DFT results

formula	symmetry	theory	remark	total magnetic moment per formula unit [μB]
AlF3	Pmmn	r2SCAN	-	0.00
Fe₃Ni₃Sb₂As	P6̄	r²SCAN+rVV10	not the ground state	8.10
SrFe2As2	I4/mmm	PBE	in its own antiferromagnetic order	0.00
Ca₂Al₂SiO₇	P2₁	r2SCAN	-	0.00
beta-NaAlO₂	-	r2SCAN	-	0.00
Ti₂GeSi	Pmn2₁	r2SCAN	-	0.00
Y₄Fe₃CoB₄	P4̄2m	PBEsol	-	0.00
ScZrBi	I4/mmm	r2SCAN	-	0.00
BaZr₂O₅	C2/m	r2SCAN	-	0.00
Co₃Rh₈Ge₄	P4/mmm	r2SCAN	-	7.74
Cr₂CoGa	Immm	r2SCAN	-	0.00
Y₃ScO₆	R3̄	r2SCAN	-	0.00